First-principles data

La₂ScAlO₆ (lanthanum scandium aluminum oxide) (space group I4/m); PBEsol; cell volume (Z = 2) 237.1 Å³
intermetallic AgAl₅ (space group P3̄m1); EAM (force field); cell volume (6 atoms) 99.76 Å³
RbNdTa₂O₆ (rubidium neodymium tantalum oxide) (space group Pmma); r2SCAN; cell volume 261.8 Å³; number of formula units Z 2; volume per atom 13.09 Å³
cubic cadmium peroxide (space group Pa3̄); r2SCAN; cell volume (Z = 4) 150.0 Å³
intermetallic TiNbMo₃Al (space group Amm2); BEEF-vdW; cell volume 193.1 Å³; number of atoms in the cell 12
antiperovskite Ca3SnO (space group Pm-3m); MACE-MPA-0 (machine-learned potential); cell volume 115.5 Å³; number of atoms in the cell 5; volume per atom 23.09 Å³
orthorhombic SnTi₃; r2SCAN; cell volume (Z = 4) 288.3 Å³
Ag₆Cr₂O₉ (silver chromium oxide) (space group P3̄m1); r2SCAN; cell volume (17 atoms) 246.7 Å³; volume per atom 14.51 Å³